Calculated properties

r2SCAN+rVV10 predicts that Si15.2Al11.8Hf11O45.9N16.1 glass (remark: a learned potential made the glass; this method failed its lab check; its conductivities tend to be low) has a thermal conductivity (Allen-Feldman, 600 K) of 0.960 W/m·K.

r2SCAN+U+rVV10 predicts that V3SBr7 [Cm, monoclinic] has an E_hull of 28 meV atom⁻¹ and a crystal density of 4.41 g/cc.

r²SCAN gives gamma-Ba4Ta2O9 [P63/m, hexagonal] an E_form of -3.23 eV atom⁻¹.

HSE predicts that CaTeS2Br [P21/m, monoclinic] has a calculated band gap with SOC of 0.00 eV.